Calculated properties

* Ba2ScInSe5 (Cmc21): r2SCAN+rVV10 formation energy per atom -1.86 eV atom⁻¹
* Ba6In2OF (Fm-3m): r2SCAN+rVV10 bulk modulus B 32 GPa
* InGaZnO4 (P2/m), W–Li complex (WIn–LiZn), ordered alloy: r2SCAN (remark: W_In(+3) may not be converged) complex binding energy (isolated defects minus complex) for Li_Zn^{-} + W_In^{3+} → (Li_Zn–W_In)^{2+} 1.03 eV
* C4H6CdO2S4 (C2/c): r2SCAN+rVV10 shifted to the HSE06 gap lowest photon energy with direct absorption coefficient α_dir ≥ 1 μm⁻¹ 3.55 eV, theoretical energy difference ΔE (absorption onset minus band gap) 0.18 eV, lowest photon energy with direct absorption coefficient α_dir ≥ 10 μm⁻¹ 4.22 eV, direct-transition absorption coefficient α(589 nm) 0.00 per μm, ideal PCE at 0.5 μm absorber thickness (direct transitions only) 1.1 %
* HfTiSi2As2 (P4mm): r2SCAN Drude plasma frequency 4.72 eV, Fermi-surface rms average of v_F 6.73 ×10⁵ m/s, resistivity–mean free path product (ρλ) 15.5 ×10⁻¹⁶ Ω m², minimum plasma frequency 2.48 eV, largest intraband plasma frequency 5.51 eV, product of resistivity and electron mean free path along the most favourable axis 11.6 ×10⁻¹⁶ Ω m²
* Sr2Sb2O5 (Pnma), at 300 K: r2SCAN median MFP of heat-carrying phonons 45 nm, median heat-carrier speed 2.2 km/s, median τ of heat-carrying phonons 16 ps
* KAcCl4 (P4/mmm), neutral interstitial H (H_i), 24 atoms per supercell, pure elements as reference: r2SCAN formation energy 2.20 eV
* Ca3Pt6Si2 (Im-3m): r2SCAN elastic shear modulus 63.6 GPa, Young's modulus E 165 GPa, Poisson's coefficient ν 0.29, density 10.8 g cm⁻³, B 133 GPa, universal anisotropy index A^U 0.19